{"formula": "rhombohedral GdOF", "xc": "r²SCAN", "conventional cell volume (hexagonal axes) [Å³]": 248.8, "number of atoms in the cell": 18, "volume per atom [Å³]": 13.82}